DFT results

CrAl35As18P18 (Pm, monoclinic) | r2SCANh | theoretical E_g: 0.83 eV
Si (P2_1/m, monoclinic) | r2SCAN | a-axis length: 6.138 Å | lattice parameter b: 3.848 Å | c-axis lattice parameter: 9.098 Å | mass per unit volume: 2.247 g cm⁻³ | average nearest-neighbor distance: 2.336 Å | angle between the a and c axes of the conventional cell: 105.0 deg; vs measured: Si (cubic, Fd-3m): density 2.33 g/cm³ (298 K)